Simulation summary

lithium iodide (LiI) (Fm-3m), (110)-oriented surface, 10.5 Å film
functional: PBEsol
surface energy: 0.2 J m-2

Zn2SnTe4 (I-4)
functional: r2SCAN+D3(BJ)
remark: doubtful
static k value: 12

Co8Pt (I4/mmm), -0.5% uniaxial strain along [110]
functional: PBEsol
magnetic moment per atom: 1.5 μB per atom

CoAuSe2 (P21/m)
functional: r2SCAN
DOS at EF: 0.047 per eV per atom

ZnGa4Al4 (I4/mmm)
functional: r2SCAN
imaginary dielectric function ε2 (interband only) at 3 eV: 5.4
imaginary dielectric function ε2 (interband only) at 5 eV: 0.99

SrPbCdCl6 (P42nm)
functional: r2SCAN+rVV10
average QTAIM atomic volume of Sr: 19.0 Å3
average QTAIM atomic volume of Pb: 24.5 Å3
average QTAIM atomic volume of Cd: 16.0 Å3
average QTAIM atomic volume of Cl: 34.8 Å3

Gd3ReO7 (Cmcm)
functional: r2SCAN
formation energy relative to the convex hull: 30 meV atom⁻¹
E_coh: 6.71 eV atom⁻¹
crystallographic density Dx: 8.79 g/cm³
formation energy with SOC: -3.113 eV atom⁻¹

Co0.25Mg0.75F2 (P42/mnm), random alloy
functional: HSE06
calculated energy band gap: 5.2 eV

NaLi2PdF8 (P2/m)
functional: r2SCAN
formation energy relative to the convex hull: 43 meV atom⁻¹
E_coh: 3.48 eV atom⁻¹
crystallographic density Dx: 3.51 g/cm³

Ag2Mg2TeO6 (C2/m)
functional: r2SCAN + spin-orbit coupling
largest principal value of the undoped σ/τ tensor at 900 K: 0.00039 ×10¹⁸ per Ω m s
intrinsic conductivity per relaxation time σ/τ at 900 K along the second most conductive axis: 0.00030 ×10¹⁸ per Ω m s
intrinsic conductivity per relaxation time σ/τ at 900 K along the least conductive axis: 0.00027 ×10¹⁸ per Ω m s

WMo2N3 (P3m1)
functional: r2SCAN
formation energy per atom: -0.5 eV atom⁻¹

fluorite neptunium(IV) oxide (110), 9.4 Å film
functional: PBEsol
magnetic moment per atom: 1.0 μB per atom